Calculated properties

- Cd₅ZnTe₄Se₂ [Cm]: GGA-PBEsol unit cell volume 743.5 Å³, number of atoms in the cell 24, volume per atom 30.98 Å³
- Cd₃BeSSe₃ [P3m1]: GGA-PBEsol unit cell volume 196.5 Å³, number of atoms in the cell 8, volume per atom 24.57 Å³
- zinc lanthanum oxide (ZnLa₂O₄) [I4/mmm]: GGA-PBEsol unit cell volume 190.0 Å³, number of formula units Z 2
- Na2Ti6O13 [C2/m]: GGA-PBE unit cell volume (Z = 2) 524.6 Å³
- HfSiO₄ [P2]: GGA-PBEsol unit cell volume 296.4 Å³, number of formula units Z 3
- CdSnSb2 [Amm2]: r²SCAN unit cell volume (32 atoms) 1127 Å³
- ZrNb2Mo2 [Cmcm]: r2SCAN+rVV10 unit cell volume 351.9 Å³, number of atoms in the cell 20
- NaSnTa2S4 [P3m1]: r²SCAN unit cell volume 155.4 Å³, number of formula units Z 1
- Na2TlGaSe6 [Cm]: DFT-LDA unit cell volume (20 atoms) 482.8 Å³
- Mo₃C₂H [P6̄m2]: r²SCAN unit cell volume (Z = 2) 118.0 Å³
- sodium scandium silver chloride (NaScAg₂Cl₆) [R3]: MACE-MPA-0 (machine-learned potential) unit cell volume (hexagonal axes) 751.2 Å³, number of formula units Z 3
- SnGeSiS₆ [P2₁/c]: r2SCAN+rVV10 unit cell volume (36 atoms) 843.8 Å³, volume per atom 23.44 Å³
- TiW₃ intermetallic [Immm]: r²SCAN unit cell volume 126.7 Å³, number of formula units Z 2
- KAuPo [P4/nmm]: r2SCAN+rVV10 unit cell volume 188.5 Å³, number of atoms in the cell 6, volume per atom 31.42 Å³
- Ga₃P₂As [P3̄m1]: r²SCAN unit cell volume 104.8 Å³, number of atoms in the cell 6, volume per atom 17.47 Å³
- B2 IrAl: GGA-PBE unit cell volume (Z = 1) 27.43 Å³, volume per atom 13.71 Å³
- platinum tin selenide (PtSn₂Se₆) [R3̄]: DFT-LDA unit cell volume (hexagonal axes) 619.5 Å³, number of atoms in the cell 27, volume per atom 22.94 Å³
- yttrium gold aluminum germanide (Y₃AuAl₃Ge₂) [P6̄2m]: HSE03 unit cell volume 182.7 Å³, number of atoms in the cell 9
- silver bismuth sulfide (AgBiS₂) [R3̄m]: revPBE+D3 unit cell volume (hexagonal axes) 267.3 Å³, number of atoms in the cell 12
- CdI2-type MgI₂: PBE+D3(BJ) unit cell volume (Z = 1) 100.5 Å³
- Ni₄InSn₆ intermetallic [I4̄2m]: GGA-PBEsol unit cell volume (22 atoms) 421.4 Å³
- Cd4Al2AsPN8 [Pm]: DFT-LDA unit cell volume 194.9 Å³, number of formula units Z 1
- bronze-phase TiO₂: MACE-MPA-0 (machine-learned potential) unit cell volume (24 atoms) 295.3 Å³
- Al₄TiGeO₁₀ [Amm2]: HSE unit cell volume (Z = 2) 318.6 Å³
- Nb₁₂PtZn₃ intermetallic [Pmmm]: r²SCAN unit cell volume (16 atoms) 273.9 Å³, volume per atom 17.12 Å³
- yttrium indium selenide (YInSe₂) [R3̄m]: r2SCAN+rVV10 unit cell volume (hexagonal axes, 12 atoms) 336.4 Å³
- barium tungsten sulfide (Ba₂WS₅) [Pnma]: r2SCAN+rVV10 unit cell volume 854.4 Å³, number of formula units Z 4, volume per atom 26.70 Å³
- Ba₂MgBi₂ intermetallic [Cmc2₁]: GGA-PBEsol unit cell volume (Z = 4) 779.0 Å³
- Zr₃CBi [Cmmm]: r²SCAN unit cell volume 401.8 Å³, number of formula units Z 4
- scandium gallium aluminum nitride (ScGaAl₂N₄) [P3m1]: GGA-PBEsol unit cell volume 92.83 Å³, number of formula units Z 1
- Rb2CuMnF6 [I4/mmm]: r2SCAN+U unit cell volume 292.0 Å³, number of atoms in the cell 20
- MgCdZn2Te4 [R3m]: GGA-PBEsol unit cell volume (hexagonal axes) 738.5 Å³, number of formula units Z 3